Computed values

Q: What does MACE-MPA-0+D3(BJ) (machine-learned potential) give for magnesium metagermanate ilmenite (biaxially strained by +3% in the (101̄0) plane, cell otherwise fixed)?
A: The lowest optical phonon at the zone centre (negative if imaginary) is 172.6 cm⁻¹.

Task: estimate the GGA-PBEsol result for Cd2SnGeP4 [I-4].
Answer: lowest optical phonon at the zone centre (negative if imaginary) 57.92 cm⁻¹

Task: estimate the MACE-MPA-0 (machine-learned potential) result for tetragonal MgTaN₂ [I4₁/amd].
Answer: lowest optical phonon at the zone centre (negative if imaginary) 77.84 cm⁻¹

Task: estimate the PET-OMat-S (machine-learned potential) result for Mn2AlPb [I4mm] (on the lattice of Mn2AlGe).
Answer: lowest optical phonon at the zone centre (negative if imaginary) 81.64 cm⁻¹

Task: estimate the GGA-PBEsol result for tetragonal V₂Mn [I4/mmm] (under biaxial strain of -0.5% in the (110) plane).
Answer: lowest optical phonon at the zone centre (negative if imaginary) 228.1 cm⁻¹

Q: What does PET-OMat-S (machine-learned potential) give for InSeS [P21/c]?
A: The lowest optical phonon at the zone centre (negative if imaginary) is 34.63 cm⁻¹.

Q: What does r²SCAN give for tetragonal Ti₂VCu [P4₂/mmc] (in the Ti₂VAu lattice)?
A: The lowest optical phonon at the zone centre (negative if imaginary) is 124.5 cm⁻¹.

Task: estimate the r²SCAN result for tetragonal Ag₂ZnPbS₄ [I4̄].
Answer: lowest optical phonon at the zone centre (negative if imaginary) 30.81 cm⁻¹

Q: What does r²SCAN give for tetragonal CsLiZnS₂ [I4̄m2]?
A: The lowest optical phonon at the zone centre (negative if imaginary) is 63.55 cm⁻¹, the mean electronic relative permittivity is 4.234, the long-wavelength refractive index (mean over directions) is 2.058 and the birefringence (extraordinary less ordinary index) is -0.124.

Task: estimate the r²SCAN result for tetragonal BeLiVO₄ [I4̄].
Answer: lowest optical phonon at the zone centre (negative if imaginary) 227.9 cm⁻¹, mean electronic relative permittivity 3.352, long-wavelength refractive index (mean over directions) 1.831 and birefringence (extraordinary less ordinary index) -0.013

Task: estimate the r2SCAN+D3(BJ) result for VNIBr3 [P-1] (remark: doubtful: it relaxed to a cell whose proportions differ from the given one's by over 8%).
Answer: lowest optical phonon at the zone centre (negative if imaginary) 38.95 cm⁻¹, mean electronic relative permittivity 5.434 and long-wavelength refractive index (mean over directions) 2.331

Task: estimate the GGA-PBEsol result for tetragonal VPd₂Ag [P4/mmm].
Answer: lowest optical phonon at the zone centre (negative if imaginary) 98.39 cm⁻¹, resistivity from phonons at 300 K (in the basal plane) 18.79 μΩ cm, resistivity from phonons at 300 K (along c) 25.52 μΩ cm and electrons' mean free path at 300 K 5.582 nm

Task: estimate the r²SCAN result for rhombohedral Sn₃Si₄Ge₇ [R3m].
Answer: lowest optical phonon at the zone centre (negative if imaginary) 33.82 cm⁻¹, mean lattice thermal conductivity at 300 K 24.35 W/(m K), lattice thermal conductivity along the c axis at 300 K 13.80 W/(m K) and mean lattice thermal conductivity at 300 K with a single isotope of each element 27.90 W/(m K)

Task: estimate the PET-OMat-S (machine-learned potential) result for rhombohedral Ga₅N₂As₃ [R3m] (P = 3 GPa).
Answer: lowest optical phonon at the zone centre (negative if imaginary) 39.94 cm⁻¹

Task: estimate the SevenNet-l3i5 (machine-learned potential) result for orthorhombic KBa₂SbO₅ [Immm].
Answer: lowest optical phonon at the zone centre (negative if imaginary) 34.43 cm⁻¹

Q: What does GGA-PBEsol give for BeZn3Te4 [R3m] (+2.25% shear strain between [1-100] and [0001])?
A: The lowest optical phonon at the zone centre (negative if imaginary) is 35.15 cm⁻¹, the mean electronic relative permittivity is 8.615 and the long-wavelength refractive index (mean over directions) is 2.935.